Task: estimate the r2SCAN meta-GGA result for beta-Sn.
Answer: lowest optical phonon at the zone centre (negative if imaginary) 48.75 cm⁻¹

Task: estimate the r2SCAN+U result for Cr<sub>8</sub>O<sub>21</sub> [#1] (element: Li).
Answer: mean binding energy of Li in the voids 4.17 eV per atom, mean voltage on filling with Li 4.17 V, swelling on filling with Li 2.2 %, energy above rivals once filled with Li 73 meV per atom and mean voltage of filling it with Li 4.17 V